r²SCAN predicts that tetragonal Co4HfSi2 [P4_2/mnm] has a calculated band gap of 0.00 eV.
GGA-PBEsol predicts that orthorhombic titanium orthosilicate [Cmmm] has a D_calc of 4.249 g cm⁻³, a mean nearest-neighbour distance of 1.826 Å, a unit cell dimension a of 6.239 Å, a b of 6.294 Å, a length of lattice vector c of 2.786 Å and a mean bond length between the Ti site and its 6 nearest neighbours of 1.939 Å.
GGA-PBEsol predicts that Pa3Sn4 [I-43d] has a D_calc of 10.47 g cm⁻³ and a density of states at the Fermi level of 1.56 per eV per atom.
Measurements on Cu (Fm-3m) at ambient pressure find an electron–phonon coupling constant of 0.13 (average over Fermi surface). r²SCAN predicts that Cu [Fm-3m] (at 4 GPa) has a total EPC strength λ of 0.120 and an electronic MFP λe (T = 300 K) of 41.78 nm.
r²SCAN gives tetragonal HgK2O2 [I4/mmm] a D_calc of 4.86 g cm⁻³, an E_hull (compound itself excluded from the hull) of -224 meV/atom and a cohesive energy Ec of 2.77 eV atom⁻¹.
GGA-PBEsol gives C2Si [P3m1] a softest optical mode frequency at q = 0 (negative if unstable) of 222.0 1/cm.
GGA-PBE predicts that cubic ordered LiI0.75Cl0.25 [Pm-3m] (remark: doubtful: the cell and its end members may not have kept one structure) has a mixing enthalpy with respect to Fm-3m LiCl and Fm-3m LiI of 49.59 meV/atom.
GGA-PBEsol gives GeSi5N8 [Pm] (+1.2% biaxial strain in the (010) plane) (remark: doubtful) a me* of 0.46 m_0.
PBE with independent particles and HSE06's gap, where absorption reaches 1 per μm gives Li2Sr2As2Te [R-3m] (gap: HSE06, wavelength: 589, thickness: 500) a photon energy at α = 1 × 10⁴ cm⁻¹ of 0.89 eV.
r²SCAN predicts that hexagonal PdMnAs [P-62m] has a r.m.s. velocity on the Fermi surface of 5.00 10⁵ m/s and a majority-spin plasma frequency squared minus minority-spin plasma frequency squared of 8.7 eV².
GGA-PBE gives orthorhombic lutetium tellurate [P2_12_12] an E_form of -2.46 eV atom⁻¹.
r2SCAN+rVV10 gives tetragonal AgBaF5 [I-4m2] an atomic volume of 18.8 Å³ per atom.